Crystal & Symmetry & Theory & Result \\
\hline
GaAl & R-3m & PBEsol & volume of the conventional unit cell (hexagonal axes) 101.7 Å³; number of atoms in the cell 6 \\
NaLiNb2O6 & R3 & MACE-MPA-0 (machine-learned potential) & volume of the conventional unit cell (hexagonal axes) 359.7 Å³; number of formula units Z 3 \\
C4H20MnN2O10S2 & P-1 & r²SCAN+U+rVV10 & volume of the conventional unit cell (39 atoms) 326.0 Å³ \\
TaNbP2 & Imm2 & r²SCAN & volume of the conventional unit cell 127.4 Å³; number of formula units Z 2; volume per atom 15.93 Å³ \\